First-principles data

compound  functional  remark  internal photoemission threshold [eV]
SiO2/Si(110) insulator-semiconductor interface, abrupt model  r²SCAN with dielectric-dependent hybrid r²SCAN band edges  the glass was annealed by switching bonds; doubtful; this method missed its lab check  4.38